DFT results

TiNbPtAl (space group Pmmm, orthorhombic)
functional: r²SCAN
E_hull: 95 meV per atom
atomization energy per atom: 5.78 eV per atom
density of states at the Fermi level: 0.64 per eV per atom
Sommerfeld parameter γ from the bare DOS at EF: 6.00 mJ/(mol K²)
density ρ: 9.49 g cm⁻³
formation energy with SOC: -0.686 eV per atom

CaMn6As4 (space group P-6m2)
functional: r²SCAN
E_hull: 92 meV per atom
atomization energy per atom: 3.52 eV per atom
density of states at the Fermi level: 0.10 per eV per atom
Sommerfeld parameter γ from the bare DOS at EF: 2.5 mJ/(mol K²)
density ρ: 5.85 g cm⁻³

V4Mo2C3As3 (space group C2/c, monoclinic)
functional: r²SCAN
E_hull: 73 meV per atom
atomization energy per atom: 5.57 eV per atom
density of states at the Fermi level: 0.54 per eV per atom
Sommerfeld parameter γ from the bare DOS at EF: 15.2 mJ/(mol K²)
density ρ: 7.38 g cm⁻³

La8Ge3Se5 (space group R-3m)
functional: r²SCAN+rVV10
E_hull: 4 meV per atom
atomization energy per atom: 5.58 eV per atom
density of states at the Fermi level: 0.28 per eV per atom
Sommerfeld parameter γ from the bare DOS at EF: 10.6 mJ/(mol K²)
density ρ: 6.10 g cm⁻³

Ba2SrGa2Al3 (space group P63/mmc, hexagonal)
functional: r²SCAN
E_hull: 45 meV per atom
atomization energy per atom: 3.18 eV per atom
density of states at the Fermi level: 0.46 per eV per atom
Sommerfeld parameter γ from the bare DOS at EF: 8.72 mJ/(mol K²)
density ρ: 4.38 g cm⁻³

Pd4Pt4Al (space group I4/mmm, tetragonal)
functional: r²SCAN
E_hull: 4 meV per atom
atomization energy per atom: 5.09 eV per atom
density of states at the Fermi level: 1.01 per eV per atom
Sommerfeld parameter γ from the bare DOS at EF: 21.33 mJ/(mol K²)
density ρ: 15.36 g cm⁻³
formation energy with SOC: -0.337 eV per atom

Ti3NiPd3As4 (space group Pm, monoclinic)
functional: r²SCAN
E_hull: 12 meV per atom
atomization energy per atom: 4.60 eV per atom
density of states at the Fermi level: 0.17 per eV per atom
Sommerfeld parameter γ from the bare DOS at EF: 4.4 mJ/(mol K²)
density ρ: 7.68 g cm⁻³

SrRh3BAs (space group Cmcm)
functional: r²SCAN
E_hull: 89 meV per atom
atomization energy per atom: 5.13 eV per atom
density of states at the Fermi level: 0.33 per eV per atom
Sommerfeld parameter γ from the bare DOS at EF: 4.68 mJ/(mol K²)
density ρ: 7.81 g cm⁻³

Fe2Pd8Al (space group C2/m, monoclinic)
functional: r²SCAN
E_hull: 29 meV per atom
atomization energy per atom: 4.47 eV per atom
density of states at the Fermi level: 0.50 per eV per atom
Sommerfeld parameter γ from the bare DOS at EF: 12.9 mJ/(mol K²)
density ρ: 10.36 g cm⁻³

Ti2WAl (space group P4/mmm, tetragonal)
functional: r²SCAN
E_hull: 0.0 meV per atom
atomization energy per atom: 5.53 eV per atom
density of states at the Fermi level: 0.53 per eV per atom
Sommerfeld parameter γ from the bare DOS at EF: 5.04 mJ/(mol K²)
density ρ: 7.90 g cm⁻³
formation energy with SOC: -0.283 eV per atom

Ce4IrBr5 (space group C2/m, monoclinic)
functional: r²SCAN+U
E_hull: 5 meV per atom
density of states at the Fermi level: 0.16 per eV per atom
Sommerfeld parameter γ from the bare DOS at EF: 3.7 mJ/(mol K²)
density ρ: 5.55 g cm⁻³

CaY2CuAu2In3 (space group Amm2)
functional: r²SCAN
E_hull: 0.0 meV per atom
atomization energy per atom: 3.87 eV per atom
density of states at the Fermi level: 0.45 per eV per atom
Sommerfeld parameter γ from the bare DOS at EF: 9.54 mJ/(mol K²)
density ρ: 8.45 g cm⁻³
formation energy with SOC: -0.749 eV per atom